formula; symmetry; system; method; remark; result; observed
Ti3HfCN3; No. 38; Zr replacing Ti (Zr_Ti) (next to 1 C and 5 N), 8.33% Zr substitution; DFT (r2SCAN); -; "a 3.093 Å; unit-cell edge length b 8.723 Å; unit-cell parameter c 6.180 Å; mean dopant–neighbour distance over the 6 closest atoms 2.239 Å; ΔV_atom/V_atom 1.667 %"; -
monazite-type LaAsO4; P21/c; holes; r2SCAN + spin-orbit coupling; -; "peak τ-scaled power factor σS²/τ at 300 K 5.8 ×10¹⁰ W/(m K² s); peak τ-scaled power factor σS²/τ at 600 K 8.6 ×10¹⁰ W/(m K² s); peak τ-scaled power factor σS²/τ at 900 K 11 ×10¹⁰ W/(m K² s)"; -
LaNiOs; No. 74; Os-189 Mossbauer data; DFT (r2SCAN); -; osmium isomer shift δIS (rel. to Ir-189 source) -1.61 mm/s; -
Y3ScC2Te2; No. 156; -; DFT (r2SCAN); -; "absorptive part of the interband relative permittivity at 0.5 eV 1.9; absorptive part of the interband relative permittivity at 0.75 eV 1.2; absorptive part of the interband relative permittivity at 1 eV 5.9; absorptive part of the interband relative permittivity at 1.25 eV 6.6; absorptive part of the interband relative permittivity at 1.5 eV 9.3; absorptive part of the interband relative permittivity at 2 eV 9.9"; -
Li3Ce2TiSe6; No. 12; -; hybrid DFT (HSE06); -; calculated Eg^dir 2.32 eV; -
KLaF4; Pnma; -; DFT (r2SCAN); -; ΔE(VB1–VB2) 0.00 eV; -
K4Cd2PbSn; No. 38; -; r2SCAN shifted to the HSE06 gap; -; "refractive index in the long-wavelength limit 3.60; electronic part of the relative permittivity (εel) 13.0; real refractive index (589 nm) 3.70; long-wavelength refractive-index anisotropy 0.884; refractive-index anisotropy at 589 nm 2.048; direct absorption onset at α = 1 μm⁻¹ 0.54 eV"; -
Ba4Te3Se; No. 47; -; r2SCAN+rVV10; -; "rms displacement u_rms of Ba along [100] at T = 298 K 0.111 Å; root-mean-square displacement of barium atoms along b at 298 K 0.115 Å; rms thermal displacement of Ba atoms parallel to c at 298 K 0.111 Å; rms displacement u_rms of Te along [100] at T = 298 K 0.111 Å; root-mean-square displacement of tellurium atoms along b at 298 K 0.110 Å; rms thermal displacement of Te atoms parallel to c at 298 K 0.111 Å"; -
Ta6Cr7; R-3m; -; DFT (r2SCAN); -; net spin moment 0.0 μ_B/atom; -
ScIn4I7; No. 12; -; r2SCAN+rVV10; -; "main component Vzz of the EFG tensor at Sc 2.07 ×10²¹ V/m²; asymmetry parameter of the electric field gradient at Sc 0.16; magnitude of CQ(Sc) 11.0 MHz; highest NQR transition frequency for Sc 2.36 MHz"; -
Ca4Nb6O19; I23; (211) surface; band alignment (HSE06, as a correction to r2SCAN+rVV10); "from the mean of two faces 0.3 eV apart; the crystal distorts in a learned potential"; "lower of the electron and hole barriers from rutile TiO2 at the HSE06 level -0.53 eV; hole barrier Φh from rutile TiO2 at the HSE06 level -0.53 eV; HSE06 electron injection barrier from rutile TiO2 at the most stable facet 0.67 eV"; -
Au(111) on GeO2(110) (rutile structure); -; -; r2SCAN+rVV10; this method failed a lab check: a work of adhesion's change between two substrates; "interface separation energy 0.74 J m⁻²; Wad (capped at 2γ_metal) 0.74 J m⁻²; wetting angle θ 113 degrees"; -
La2RhB10; No. 55; -; DFT (r2SCAN); -; "mean Bader basin volume V_Bader of La 18.9 Å3; mean Bader basin volume V_Bader of Rh 15.9 Å3; mean Bader basin volume V_Bader of B 8.7 Å3"; -
Ta5Si3/InGaP2 (001) Schottky contact; -; -; r2SCAN with HSE06 band edges; this method failed its lab check; "n-type Schottky barrier height 0.52 eV; p-type Schottky barrier height 1.22 eV"; -
BaRhBiAs; No. 129; -; r2SCAN+rVV10; -; "absorptive part of the interband relative permittivity at 0.5 eV 36; absorptive part of the interband relative permittivity at 0.75 eV 24; absorptive part of the interband relative permittivity at 1 eV 8.1; absorptive part of the interband relative permittivity at 1.25 eV 5.2; absorptive part of the interband relative permittivity at 1.5 eV 4.6; absorptive part of the interband relative permittivity at 2 eV 8.2"; -
ZrBi; No. 198; -; HSE12; -; min. optical phonon freq. at Γ (imag. as negative) 77.79 cm⁻¹; -
Ir3Ru; No. 69; -; DFT (PBEsol); -; near-Fermi-level density of states (DOS, window half-width ≈ 0.4 eV) 0.908 states/eV per atom; -
Zr4C; No. 221; -; SCAN; doubtful: it includes the strain energy of another functional's geometry; E_f -0.3 eV per atom; -
SrFeOS; No. 11; -; DFT (r2SCAN); -; elastic stiffness constant C46 -5.0 GPa; -
HoB2C2; No. 127; -; DFT (r2SCAN); -; "λ 0.51; percentage of the electron-phonon coupling constant λ from the three lowest branches 11 %; superconducting critical temperature Tc in the absence of 4f moments 2.7 K; superconducting critical temperature Tc in anisotropic theory with 4f magnetism ignored 2.9 K; McMillan Tc neglecting 4f magnetic moments 3.3 K; superconducting Tc^AD with 4f magnetism ignored 3.4 K"; -
Ca2Pd5Ga5; Pmmm; -; DFT (r2SCAN); -; "G 39.5 GPa; E 105 GPa; Poisson ratio (ν) 0.33; ρ 7.49 g cm⁻³; bulk modulus (K) 102 GPa; universal elastic anisotropy (AU) 0.19"; -
Sm3CuSnS7; No. 173; -; DFT (r2SCAN); 4f levels left out; "first-order pressure coefficient of the electronic gap 41.9 meV/GPa; calculated band gap volume deformation potential -2.46 eV; calculated volume deformation potential of the minimum direct band gap -2.46 eV; bulk modulus (K) 58.7 GPa"; -
CsHg2AlSe4; No. 23; -; r2SCAN+rVV10; -; volume 31 A^3/atom; -
delafossite CuAlO2; R-3m; +1.6% uniaxial strain along [11-20], other dimensions held; HSE06+BSE; doubtful: the reference from which the result counts may be unsound; binding energy Eb of the lowest-energy direct exciton 0.627 eV; -
CdZnSe2; No. 31; Zn vacancy (V_Zn); hybrid DFT (HSE06); further charges may be stable; "E(0/+2) - E_VBM 0.30 eV; E_CBM - E(0/+2) 1.54 eV; E(-1/0) - E_VBM 0.60 eV; E_CBM - E(-1/0) 1.25 eV; E(-2/-1) - E_VBM 0.63 eV; E_CBM - E(-2/-1) 1.22 eV"; -
La2CuSi3; No. 44; -; DFT (r2SCAN); -; "first-neighbor distance r(Cu–Si) 2.35 Å; NN Si–Si separation 2.38 Å; first-neighbor distance r(La–Cu) 3.16 Å; first-neighbor distance r(La–Si) 3.16 Å"; -
molybdenite (MoS2); No. 194; N interstitial (N_i); DD-RSH-CAM; -; "E(-1/0) - E_VBM 0.75 eV; E_CBM - E(-1/0) 0.72 eV"; -
Cs2LiInF6; No. 225; -; DFT (r2SCAN); -; ΔE(VB1–VB2) 0.00 eV; -
La2Zr2O7; No. 12; hole carriers; HSE06 + spin-orbit coupling; -; "Seebeck coefficient (1e+18 cm⁻³ doping, 900 K) 821 μV K⁻¹; Seebeck coefficient (1e+19 cm⁻³ doping, 900 K) 623 μV K⁻¹; Seebeck coefficient (1e+20 cm⁻³ doping, 900 K) 425 μV K⁻¹; Seebeck coefficient (1e+21 cm⁻³ doping, 900 K) 228 μV K⁻¹"; -
zircon-type HfSiO4; -; F-H pair (F_O–H_i); DFT (r2SCAN); -; "metastable E(+1/+2) - E_VBM 4.61 eV; metastable E(0/+1) - E_VBM 1.49 eV; metastable E(-1/0) - E_VBM 5.87 eV"; -
VOF; No. 14; -; r2SCAN+U; -; "E_hull 39 meV/atom; ρ 4.34 g cm⁻³"; VOF (rutile, P42/mnm): density = 4.46 g/cm³ (directly observed density)
Rb3Y3NpTe8; R-3m; -; r2SCAN+rVV10; -; "4p-projected electron count per Rb site in the occupied bands 6.0; occupied Rb 4p band centre relative to the VBM -11.08 eV; 4d-projected electron count per Y site in the occupied bands 1.8; 6d-projected electron count per Np site in the occupied bands 2.3; 5f-projected electron count per Np site in the occupied bands 4.0; occupied Np 5f band centre relative to the VBM -1.00 eV"; -